DFT results

1. CuAl2-type In2Ag, biaxially strained by -1% in the (001) plane: HSE06 hybrid DFT (remark: doubtful: the k-mesh, or the interpolation on it, may be too coarse) E_strain 0.827 meV per atom
2. tetragonal CuLiO (space group I4/mmm), (210) slab: r2SCAN meta-GGA surface energy γ 0.63 J/m²